{"compound": "black P", "space_group": "Cmce", "method": "r2SCAN+rVV10", "mean Bader basin volume (P) [Å³]": 19.7}
{"compound": "PuLu2O6", "space_group": "Immm", "method": "r2SCAN+U", "mean Bader basin volume (Lu) [Å³]": 11.3, "mean Bader basin volume (Pu) [Å³]": 13.4, "mean Bader basin volume (O) [Å³]": 12.0}
{"compound": "PuAuI6", "space_group": "P-1", "method": "r2SCAN+rVV10", "mean Bader basin volume (Au) [Å³]": 26.8, "mean Bader basin volume (Pu) [Å³]": 23.1, "mean Bader basin volume (I) [Å³]": 43.0}
{"compound": "CeTl3Sb2Se6", "space_group": "C2/m", "method": "r2SCAN+rVV10", "mean Bader basin volume (Tl) [Å³]": 30.7, "mean Bader basin volume (Ce) [Å³]": 21.5, "mean Bader basin volume (Sb) [Å³]": 22.5, "mean Bader basin volume (Se) [Å³]": 31.9}
{"compound": "Au3Ag2Ca2", "space_group": "C2/m", "method": "DFT (r2SCAN)", "mean Bader basin volume (Ca) [Å³]": 13.8, "mean Bader basin volume (Ag) [Å³]": 22.8, "mean Bader basin volume (Au) [Å³]": 26.0}
{"compound": "C16H12F3NO4", "space_group": "P-1", "method": "r2SCAN+rVV10", "mean Bader basin volume (C) [Å³]": 9.4, "mean Bader basin volume (H) [Å³]": 5.0, "mean Bader basin volume (O) [Å³]": 16.9, "mean Bader basin volume (N) [Å³]": 12.7, "mean Bader basin volume (F) [Å³]": 14.8}
{"compound": "Co2P2O7", "space_group": "P21/c", "method": "r2SCAN+U", "mean Bader basin volume (Co) [Å³]": 9.8, "mean Bader basin volume (P) [Å³]": 2.6, "mean Bader basin volume (O) [Å³]": 13.4}
{"compound": "RbB3O5", "space_group": "P212121", "method": "DFT (r2SCAN)", "mean Bader basin volume (Rb) [Å³]": 27.5, "mean Bader basin volume (B) [Å³]": 1.4, "mean Bader basin volume (O) [Å³]": 16.1}
{"compound": "Ac3I2O10", "space_group": "I4/mmm", "method": "DFT (r2SCAN)", "mean Bader basin volume (Ac) [Å³]": 20.9, "mean Bader basin volume (I) [Å³]": 12.6, "mean Bader basin volume (O) [Å³]": 14.1}
{"compound": "OsLi4O5", "space_group": "I4/m", "method": "DFT (r2SCAN)", "mean Bader basin volume (Li) [Å³]": 2.8, "mean Bader basin volume (Os) [Å³]": 9.9, "mean Bader basin volume (O) [Å³]": 12.9}
{"compound": "δ-Ni2Al3", "space_group": "P-3m1", "method": "DFT (r2SCAN)", "mean Bader basin volume (Ni) [Å³]": 22.9, "mean Bader basin volume (Al) [Å³]": 7.2}
{"compound": "CsLiSnSe2", "space_group": "C2/m", "method": "r2SCAN+rVV10", "mean Bader basin volume (Cs) [Å³]": 39.7, "mean Bader basin volume (Li) [Å³]": 3.6, "mean Bader basin volume (Sn) [Å³]": 34.3, "mean Bader basin volume (Se) [Å³]": 41.8}
{"compound": "Al3CuZr2", "space_group": "P6/mmm", "method": "DFT (r2SCAN)", "mean Bader basin volume (Zr) [Å³]": 16.0, "mean Bader basin volume (Cu) [Å³]": 20.5, "mean Bader basin volume (Al) [Å³]": 17.3}
{"compound": "C10H18N2O6Zn2", "space_group": "P21/c", "method": "r2SCAN+rVV10", "mean Bader basin volume (N) [Å³]": 8.7, "mean Bader basin volume (H) [Å³]": 5.3, "mean Bader basin volume (Zn) [Å³]": 11.1, "mean Bader basin volume (C) [Å³]": 7.0, "mean Bader basin volume (O) [Å³]": 15.9}
{"compound": "C18H17BrO4", "space_group": "P-1", "method": "r2SCAN+rVV10", "mean Bader basin volume (C) [Å³]": 10.0, "mean Bader basin volume (H) [Å³]": 6.0, "mean Bader basin volume (O) [Å³]": 14.4, "mean Bader basin volume (Br) [Å³]": 36.6}
{"compound": "BaMgCdBr6", "space_group": "P-31c", "method": "r2SCAN+rVV10", "mean Bader basin volume (Ba) [Å³]": 28.8, "mean Bader basin volume (Mg) [Å³]": 6.0, "mean Bader basin volume (Cd) [Å³]": 16.9, "mean Bader basin volume (Br) [Å³]": 39.9}
{"compound": "FeTb6Sb2", "space_group": "P-62m", "method": "r2SCAN+rVV10", "mean Bader basin volume (Tb) [Å³]": 22.1, "mean Bader basin volume (Fe) [Å³]": 31.5, "mean Bader basin volume (Sb) [Å³]": 39.2}
{"compound": "InAu2", "space_group": "Cmc21", "method": "DFT (r2SCAN)", "mean Bader basin volume (Au) [Å³]": 21.5, "mean Bader basin volume (In) [Å³]": 17.2}
{"compound": "Ga5Rh6", "space_group": "Immm", "method": "DFT (r2SCAN)", "mean Bader basin volume (Rh) [Å³]": 17.0, "mean Bader basin volume (Ga) [Å³]": 10.7}
{"compound": "FeSn2F6", "space_group": "P-1", "method": "r2SCAN+U+rVV10", "mean Bader basin volume (Fe) [Å³]": 11.3, "mean Bader basin volume (Sn) [Å³]": 19.4, "mean Bader basin volume (F) [Å³]": 13.5}
{"compound": "La7Mg3Rh2", "space_group": "Cm", "method": "DFT (r2SCAN)", "mean Bader basin volume (La) [Å³]": 30.6, "mean Bader basin volume (Mg) [Å³]": 28.2, "mean Bader basin volume (Rh) [Å³]": 30.9}
{"compound": "SbPO4", "space_group": "Pnma", "method": "r2SCAN+rVV10", "mean Bader basin volume (Sb) [Å³]": 18.5, "mean Bader basin volume (P) [Å³]": 2.8, "mean Bader basin volume (O) [Å³]": 14.7}
{"compound": "Rb2SnW3O12", "space_group": "C2", "method": "DFT (r2SCAN)", "mean Bader basin volume (Rb) [Å³]": 29.5, "mean Bader basin volume (Sn) [Å³]": 9.6, "mean Bader basin volume (W) [Å³]": 8.9, "mean Bader basin volume (O) [Å³]": 15.2}
{"compound": "MgCuGe2O6", "space_group": "C2/c", "method": "r2SCAN+U", "mean Bader basin volume (Cu) [Å³]": 8.9, "mean Bader basin volume (Mg) [Å³]": 4.8, "mean Bader basin volume (Ge) [Å³]": 7.8, "mean Bader basin volume (O) [Å³]": 13.5}
{"compound": "La5SnBi4", "space_group": "I4/m", "method": "r2SCAN+rVV10", "mean Bader basin volume (La) [Å³]": 25.4, "mean Bader basin volume (Sn) [Å³]": 46.2, "mean Bader basin volume (Bi) [Å³]": 46.9}
{"compound": "CoNaKBr4", "space_group": "P21/m", "method": "r2SCAN+U+rVV10", "mean Bader basin volume (K) [Å³]": 22.0, "mean Bader basin volume (Na) [Å³]": 10.4, "mean Bader basin volume (Co) [Å³]": 13.5, "mean Bader basin volume (Br) [Å³]": 40.8}
{"compound": "Fe3MnTi2", "space_group": "R-3m", "method": "DFT (r2SCAN)", "mean Bader basin volume (Ti) [Å³]": 11.1, "mean Bader basin volume (Mn) [Å³]": 14.3, "mean Bader basin volume (Fe) [Å³]": 14.7}
{"compound": "NaKRbH3", "space_group": "P21/m", "method": "DFT (r2SCAN)", "mean Bader basin volume (Rb) [Å³]": 30.7, "mean Bader basin volume (K) [Å³]": 23.7, "mean Bader basin volume (Na) [Å³]": 10.9, "mean Bader basin volume (H) [Å³]": 20.0}
{"compound": "SnCs2Sb", "space_group": "Pmc21", "method": "r2SCAN+rVV10", "mean Bader basin volume (Cs) [Å³]": 39.9, "mean Bader basin volume (Sn) [Å³]": 40.4, "mean Bader basin volume (Sb) [Å³]": 49.4}
{"compound": "SnRh4Ca2Ge3", "space_group": "P-4m2", "method": "DFT (r2SCAN)", "mean Bader basin volume (Ca) [Å³]": 13.5, "mean Bader basin volume (Rh) [Å³]": 21.6, "mean Bader basin volume (Sn) [Å³]": 19.6, "mean Bader basin volume (Ge) [Å³]": 17.6}
{"compound": "Bi4La5As", "space_group": "I4/mmm", "method": "r2SCAN+rVV10", "mean Bader basin volume (La) [Å³]": 24.8, "mean Bader basin volume (Bi) [Å³]": 46.3, "mean Bader basin volume (As) [Å³]": 40.7}
{"compound": "Ni4Pd4Cu5", "space_group": "I4/m", "method": "DFT (r2SCAN)", "mean Bader basin volume (Ni) [Å³]": 11.1, "mean Bader basin volume (Pd) [Å³]": 15.2, "mean Bader basin volume (Cu) [Å³]": 11.0}